DFT results

r²SCAN predicts that Pb2HfTiO6 in P4mm has a volume of the unit cell of 132.8 Å³ and a number of formula units Z of 1.

HSE predicts that sulvanite-type copper niobium sulfide has a volume of the unit cell of 172.2 Å³ and a number of formula units Z of 1.